First-principles data

* ordered PbSe0.5S0.5 (space group P4/mmm), (001) biaxial strain, ε = -0.75%: MACE-MPA-0 (machine-learned potential) elastic strain energy 1.205 meV per atom, average in-plane stress (tensile positive) -0.909 GPa
* indium gallium zinc oxide (space group P2/m), N-W pair (N(O)–W(In)), compositionally ordered alloy: HSE06 hybrid DFT (remark: N_O–W_In(+7) has rearranged away from the named sites; N_O–W_In(+7) may not be converged; shallow levels aren't counted) highest stable q 7 e
* HoAu3Al7 (space group R-3c): r2SCAN meta-GGA interband part of Im ε(ω) at a photon energy of 3 eV 22, interband part of Im ε(ω) at a photon energy of 5 eV 7.0
* BiGaO3 (space group Pcca): a thermal average over PBEsol's bands (fitted to HSE06's) electron conductivity mass m*_c from the HSE06 band structure 0.369 m_0
* RbCO2N4 (space group C2/c): r2SCAN meta-GGA r2SCAN E_g w/o SOC 1.61 eV
* Li2SrGeS4 (space group I-42m): r2SCAN meta-GGA magnitude of the Sr quadrupole coupling constant 5.37 MHz, maximum strontium nuclear quadrupole resonance (NQR) frequency 0.894 MHz, EFG V_zz (Ge) 0.52 ×10²¹ V/m², EFG asymmetry parameter η at the Ge site 0.00, magnitude of the Ge quadrupole coupling constant 2.48 MHz, maximum germanium nuclear quadrupole resonance (NQR) frequency 0.413 MHz
* BaCa2PAs (space group P4mm): TASK theoretical E_gap 3.02 eV
* PtCoO2 (0001)/Ca3VN3 (010) interface, coincidence cell 2: r2SCAN+rVV10 with HSE06 band edges (remark: this method failed a lab check: a barrier's change between two metals on one substrate) n-type SBH 1.50 eV, p-type SBH 0.405 eV
* TlCl (space group Pm-3m): MS2 zone-centre transverse optical phonon frequency 50.8 1/cm [experimental value: zone-centre TO phonon 63 cm⁻¹ (infrared reflectivity oscillator fit)]
* zircon (ZrSiO4), F replacing O (F(O)): the study of a defect in HSE06 (with r2SCAN's lattice and size correction) impurity donor depth below the bottom of the conduction band with the HSE06 hybrid functional 1.03 eV, HSE06 defect acceptor level above the VBM 5.41 eV, HSE06 depth of the defect's deepest level from the nearer band edge 1.03 eV
* Mg2Hg3SeSTe3 (space group C2221): GLLB-SC direction-averaged hole mass m_h (harmonic mean) 0.253 m_0
* Li2CdGeS4 (space group Pmn21): r2SCAN meta-GGA (remark: signs depend on the cell's orientation) SHG coefficient d33 10.7 pm/V, SHG coefficient d32 -4.86 pm/V, SHG coefficient d31 -4.18 pm/V
* Pt2RhAl (space group Cmmm): r2SCAN meta-GGA volume-normalized absorption cross section of a small nanosphere in water (400–700 nm) 15 μm²/μm³, volume-normalized absorption cross section of a small nanosphere in water (700–1350 nm) 4.0 μm²/μm³
* P63/mmc Cr2AlC(0001) on P-3m1 La2O3(0001): r2SCAN+rVV10 with HSE06 band edges (remark: this method failed a lab check: a barrier's change between two metals on one substrate) n-type SBH 1.32 eV, p-type SBH 3.96 eV
* Hf2Ni2Ir4B (space group I4/mmm): r2SCAN meta-GGA logarithmic volume derivative of the magnetic moment 3.49, bulk modulus B 260 GPa
* YNi2Al (space group P63/mmc): r2SCAN meta-GGA (remark: metallic, and in good metals electrons carry most of the heat) electron thermal conductivity k_e at 300 K (WF law) 52 W/m·K, B/G ratio 2.10, v_l 5.23 km s⁻¹, shear wave velocity 2.82 km s⁻¹, average acoustic velocity 3.15 km s⁻¹, Debye temperature θ_D 368 K, glass limit of κ_lat 0.93 W/m·K
* PuGe3 (space group Pm-3m): r2SCAN meta-GGA interband part of Im ε(ω) at a photon energy of 3 eV 17, interband part of Im ε(ω) at a photon energy of 5 eV 8.4
* TiV4Mo (space group F-43m): r2SCAN meta-GGA mean Bader atomic volume of titanium 10.8 Å3, mean Bader atomic volume of vanadium 13.6 Å3, mean Bader atomic volume of molybdenum 20.9 Å3
* LiLuCl4 (space group P2/c): r2SCAN+rVV10 average QTAIM charge of Li 0.92 e, average QTAIM charge of Lu 2.14 e, average QTAIM charge of Cl -0.77 e
* PtSi (100)/Nb2O5 (100) stack: r2SCAN+rVV10 (remark: this method failed a lab check: work of separation) work of separation 1.23 J/m^2
* α-Al2O3 (space group R-3c), Nb on Al's site: DD-RSH-CAM ε(+2/+1) − E_v 4.38 eV, E_c − ε(+2/+1) 5.67 eV, ε(+1/0) − E_v 5.67 eV, E_c − ε(+1/0) 4.38 eV, ε(0/-1) − E_v 8.03 eV, E_c − ε(0/-1) 2.02 eV
* ScWOs(010) slab (space group Imma): r2SCAN meta-GGA surface energy 2.68 J/m^2
* Na2Sn3Cl8 (space group C2/m): r2SCAN+rVV10 shortest Sn–Cl distance 2.70 Å, shortest Na–Cl distance 2.73 Å
* amorphous Sn52In26Ga22 oxide: r2SCAN+rVV10 (remark: a learned potential made the glass) density 6.424 g/cc, modulus of elasticity 123.416 GPa, average cation coordination number 5.532, mean bond length 2.061 Å, per-atom formation energy -1.801 eV per atom